Simulation summary

r²SCAN+U gives hexagonal Na2FeRh3O7 (space group P63/mmc) a ΔHf of -1.37 eV/atom.
RPA@r²SCAN gives SrIr3Ga2 (space group P6/mmm) a ΔHf of -0.50 eV/atom.
DFT-r2SCAN predicts that Nb3Te (space group Pm-3n) has a ΔHf of -0.23 eV/atom.
DFT-r2SCAN predicts that MnPd4Pt (space group Cmmm) has a ΔHf of -0.29 eV/atom.